Simulation summary

| Crystal | Space group | Functional | Remark | Total spin moment per formula unit [μB] |
|---|---|---|---|---|
| B3 Br2 Li2 N3 | No. 150 | r2SCAN+rVV10 | - | 0.00 |
| Eu12Zn6Ge | Im-3 | PBE+U | another spin order may be lower | 90.78 |
| KVO3 | Pbcm | GGA-PBE | - | 0.00 |
| elpasolite Rb<sub>2</sub>KScF<sub>6</sub> | - | r2SCAN meta-GGA | - | 0.00 |